r²SCAN gives Cu3Mn2O2Ti7 in Imma, No. 74 a shear modulus of elasticity of 92 GPa and a Young's modulus of 230 GPa.

r²SCAN predicts that erbium monosilicide (ErSi) in Pnma, No. 62 has a shear modulus of elasticity of 74.7 GPa, a Young's modulus of 179 GPa, a Poisson coefficient of 0.20, a D_calc of 7.80 g/cm³, a bulk modulus (K) of 99.7 GPa and an elastic anisotropy (universal index) of 0.21. Experimentally, ErSi (Pnma) has a density of 7.874 g/cm³ (FeB type, X-ray).

r2SCAN+rVV10 gives defect chalcopyrite zinc gallium sulfide a shear modulus of elasticity of 33 GPa and a Young's modulus of 82 GPa.

r2SCAN+rVV10 gives AlAsCdSe in R3m, No. 160 a shear modulus of elasticity of 28 GPa and a Young's modulus of 73 GPa.

r²SCAN predicts that Ba2RhZn4 in I4/mmm, No. 139 has a shear modulus of elasticity of 14.1 GPa, a Young's modulus of 37.7 GPa, a Poisson coefficient of 0.34, a D_calc of 5.30 g/cm³, a bulk modulus (K) of 37.4 GPa and an elastic anisotropy (universal index) of 5.0.

r²SCAN predicts that Mo2SbSe2 in P21/m has a shear modulus of elasticity of 53.8 GPa, a Young's modulus of 133 GPa, a Poisson coefficient of 0.24, a D_calc of 7.72 g/cm³, a bulk modulus (K) of 84.9 GPa and an elastic anisotropy (universal index) of 0.14.

r2SCAN+rVV10 predicts that Ba2S6Se in P-1, No. 2 has a shear modulus of elasticity of 12.0 GPa, a Young's modulus of 31.7 GPa, a Poisson coefficient of 0.32, a D_calc of 3.66 g/cm³, a bulk modulus (K) of 29.2 GPa and an elastic anisotropy (universal index) of 0.62.

r²SCAN gives RbN2 in Immm a shear modulus of elasticity of 10 GPa and a Young's modulus of 26 GPa.

r2SCAN+rVV10 gives FeTe3V in P21/m, No. 11 a shear modulus of elasticity of 17.8 GPa, a Young's modulus of 43.7 GPa, a Poisson coefficient of 0.23, a D_calc of 6.29 g/cm³, a bulk modulus (K) of 24.7 GPa and an elastic anisotropy (universal index) of 1.1.

r²SCAN gives Magnéli phase V5O9 in P-1 a shear modulus of elasticity of 97 GPa and a Young's modulus of 252 GPa.

r²SCAN gives SbSnZr in P4/nmm, No. 129 a shear modulus of elasticity of 57.1 GPa, a Young's modulus of 142 GPa, a Poisson coefficient of 0.25, a D_calc of 7.65 g/cm³, a bulk modulus (K) of 93.3 GPa and an elastic anisotropy (universal index) of 0.51.

r2SCAN+rVV10 gives AlBeCuHgTe4 in I-4, No. 82 a shear modulus of elasticity of 26 GPa and a Young's modulus of 67 GPa.

r²SCAN gives NaP3Zn4 in R-3m, No. 166 a shear modulus of elasticity of 36.5 GPa, a Young's modulus of 90.5 GPa, a Poisson coefficient of 0.24, a D_calc of 4.25 g/cm³, a bulk modulus (K) of 53.5 GPa and an elastic anisotropy (universal index) of 0.89.

r²SCAN predicts that Ga2N3Ti5 in R-3m, No. 166 has a shear modulus of elasticity of 122 GPa and a Young's modulus of 301 GPa.

r²SCAN predicts that CFeTh in P42/mmc, No. 131 has a shear modulus of elasticity of 58 GPa and a Young's modulus of 152 GPa.

r²SCAN predicts that AgMgAsO4 in I-4 has a shear modulus of elasticity of 15.3 GPa, a Young's modulus of 42.6 GPa, a Poisson coefficient of 0.39, a D_calc of 4.16 g/cm³, a bulk modulus (K) of 65.0 GPa and an elastic anisotropy (universal index) of 0.50.

r²SCAN gives ordered CuGa0.5Al1.5 in P-4m2, No. 115 a shear modulus of elasticity of 57.8 GPa, a Young's modulus of 147 GPa, a Poisson coefficient of 0.27, a D_calc of 4.91 g/cm³, a bulk modulus (K) of 105 GPa and an elastic anisotropy (universal index) of 0.16.

r²SCAN predicts that Ti4AlSn in C2/m has a shear modulus of elasticity of 69.4 GPa, a Young's modulus of 175 GPa, a Poisson coefficient of 0.26, a D_calc of 5.35 g/cm³, a bulk modulus (K) of 122 GPa and an elastic anisotropy (universal index) of 1.4.

r²SCAN predicts that CoSbY2 in P21/m, No. 11 has a shear modulus of elasticity of 41.1 GPa, a Young's modulus of 104 GPa, a Poisson coefficient of 0.26, a D_calc of 6.11 g/cm³, a bulk modulus (K) of 72.0 GPa and an elastic anisotropy (universal index) of 0.37.

r²SCAN gives SrNi3Si2 in P63/mmc a shear modulus of elasticity of 48.6 GPa, a Young's modulus of 127 GPa, a Poisson coefficient of 0.31, a D_calc of 5.62 g/cm³, a bulk modulus (K) of 107 GPa and an elastic anisotropy (universal index) of 0.47.

r²SCAN predicts that BaSc2O4 in C2/c has a shear modulus of elasticity of 65.9 GPa, a Young's modulus of 169 GPa, a Poisson coefficient of 0.28, a D_calc of 4.94 g/cm³, a bulk modulus (K) of 128 GPa and an elastic anisotropy (universal index) of 0.59.

r²SCAN predicts that CaAuGe in Pnma has a shear modulus of elasticity of 42 GPa and a Young's modulus of 106 GPa.

r²SCAN predicts that SrPt2Zn3 in P6/mmm has a shear modulus of elasticity of 41.9 GPa, a Young's modulus of 111 GPa, a Poisson coefficient of 0.32, a D_calc of 10.2 g/cm³, a bulk modulus (K) of 99.8 GPa and an elastic anisotropy (universal index) of 0.20.

r²SCAN predicts that Fe5Ga3 in Cmmm, No. 65 has a shear modulus of elasticity of 51 GPa and a Young's modulus of 138 GPa.